Simulation summary

Na$_{2}$UMo$_{2}$O$_{10}$ (P2$_{1}$2$_{1}$2$_{1}$) / r2SCAN + spin-orbit coupling / hole-band spin splitting: 0.00 meV
NaMgHgSb (F$\bar{4}$3m) / r2SCAN + spin-orbit coupling / hole-band spin splitting: 86 meV / conduction-band spin splitting: 340 meV
Ti$_{2}$CoIrSb$_{2}$ (Pm) / r2SCAN + spin-orbit coupling / hole-band spin splitting: 0.00 meV / conduction-band spin splitting: 6 meV / conduction-band spin-splitting coefficient α: 0.11 eV Å
LiGaSnO$_{4}$ (Imma) / r2SCAN + spin-orbit coupling / hole-band spin splitting: 0.00 meV / valence-band spin-splitting constant: 0.00 eV Å / conduction-band spin splitting: 0.00 meV / conduction-band spin-splitting coefficient α: 0.00 eV Å